Q: What does PBE give for ZrTiSi2 (P2_1/m)?
A: The unit cell volume is 131.4 Å³, the number of formula units Z is 2 and the volume per atom is 16.43 Å³.

Q: What does r2SCAN+rVV10 give for AgBiHgI6 (R3)?
A: The cell volume (hexagonal axes, 27 atoms) is 1001 Å³ and the volume per atom is 37.08 Å³.

Task: estimate the PBEsol result for HfNb3C4 (Pm-3m).
Answer: unit cell volume 90.16 Å³, number of formula units Z 1 and volume per atom 11.27 Å³

Task: estimate the r2SCAN result for Pd5Zn (Cmmm).
Answer: unit cell volume 175.5 Å³, number of atoms in the cell 12 and volume per atom 14.63 Å³

Q: What does PET-OMat-S (machine-learned potential) give for Cd4SnS3Te2 (I4mm)?
A: The cell volume is 506.2 Å³, the number of formula units Z is 2 and the volume per atom is 25.31 Å³.

Task: estimate the r2SCAN+rVV10 result for CsZnBiSb (I4/mmm).
Answer: conventional cell volume 567.4 Å³, number of atoms in the cell 16 and volume per atom 35.46 Å³

Q: What does r2SCAN+rVV10 give for Ge8SSe4Te3 (Pm)?
A: The cell volume V (16 atoms) is 402.5 Å³.

Task: estimate the r2SCAN result for Fe3Ge2 (P-6m2) (remark: doubtful).
Answer: unit cell volume (5 atoms) 68.81 Å³

Q: What does r2SCAN give for Pb2BiVO6 (Cmc2_1)?
A: The volume of the unit cell (Z = 4) is 658.8 Å³.

Task: estimate the PET-OMAD-S (machine-learned potential) result for IrPb (P6_3/mmc).
Answer: conventional cell volume (4 atoms) 83.03 Å³ and volume per atom 20.76 Å³

Q: What does r2SCAN+rVV10 give for CoGa3O6 (P-6m2)?
A: The unit cell volume (10 atoms) is 100.7 Å³ and the volume per atom is 10.07 Å³.

Q: What does r2SCAN+rVV10 give for FrCu2BrCl2 (P2_1/m)?
A: The unit-cell volume (Z = 2) is 314.6 Å³ and the volume per atom is 26.22 Å³.

Q: What does PBE+D3(BJ) give for SbI4 (Imma)?
A: The unit cell volume is 768.3 Å³, the number of atoms in the cell is 20 and the volume per atom is 38.41 Å³.

Task: estimate the r2SCAN result for Fe4PdMn4 (I4/mmm).
Answer: unit cell volume 249.2 Å³ and number of atoms in the cell 18

Task: estimate the HSE06 result for Ca2RhPt3 (R-3m).
Answer: unit cell volume (hexagonal axes) 330.0 Å³, number of formula units Z 3 and volume per atom 18.34 Å³

Task: estimate the r2SCAN result for Ba2Ag3InSn4 (P-4m2).
Answer: unit cell volume (10 atoms) 275.4 Å³

Q: What does LDA give for Hf3Zr3C2N2 (Pm)?
A: The unit cell volume is 140.7 Å³, the number of atoms in the cell is 10 and the volume per atom is 14.07 Å³.

Task: estimate the PET-OMAD-S (machine-learned potential) result for ZrSiC2 (P3m1).
Answer: volume of the conventional unit cell (Z = 3) 158.1 Å³

Task: estimate the LDA result for AuRhSe2 (P63/mmc).
Answer: unit cell volume 167.6 Å³ and number of atoms in the cell 8

Q: What does PBEsol give for Hf3GeN (Cmcm)?
A: The volume of the conventional unit cell (20 atoms) is 316.4 Å³.

Task: estimate the r2SCAN result for 8H-ZnS (P63mc).
Answer: unit cell volume 313.3 Å³, number of atoms in the cell 16 and volume per atom 19.58 Å³

Task: estimate the r2SCAN result for Y2PaRu2 (C2/c).
Answer: unit cell volume 460.0 Å³ and number of atoms in the cell 20

Task: estimate the SCAN result for YbPtPb2 (P4/mmm).
Answer: volume of the unit cell 90.08 Å³ and number of atoms in the cell 4

Task: estimate the MACE-MPA-0 (machine-learned potential) result for TaPt6Ga (P4/mmm).
Answer: unit cell volume 124.7 Å³, number of atoms in the cell 8 and volume per atom 15.58 Å³

Q: What does r2SCAN+rVV10 give for BaSrTi2O6 (I4mm)?
A: The volume of the conventional unit cell (20 atoms) is 246.4 Å³.

Q: What does r2SCAN give for Sr2Au3Cd (Cm)?
A: The cell volume V is 305.6 Å³ and the number of atoms in the cell is 12.

Q: What does r2SCAN give for NdMoBO6 (P2_1/c)?
A: The cell volume V (36 atoms) is 449.3 Å³.

Q: What does PET-MAD-S 1.6 (machine-learned potential) give for GeHfO4 (F-43m)?
A: The unit-cell volume (24 atoms) is 601.9 Å³.

Task: estimate the r2SCAN result for Ti6O (P-31c).
Answer: unit cell volume 213.1 Å³ and number of atoms in the cell 14

Q: What does PBEsol give for K3TaO8 (I-42m)?
A: The unit cell volume is 359.1 Å³, the number of formula units Z is 2 and the volume per atom is 14.96 Å³.

Q: What does r2SCAN give for Mg2V2O7 (C2/m)?
A: The unit cell volume is 264.9 Å³ and the number of atoms in the cell is 22.

Task: estimate the PBEsol result for CuCoAl2 (P4/mmm).
Answer: unit cell volume (Z = 1) 48.07 Å³